When Ta3Te2 in I4/mmm is calculated with PBEsol with the coupling to phonons, with spin-orbit coupling, the Sommerfeld coefficient γ, with spin-orbit coupling is 9.05 mJ/(mol K²).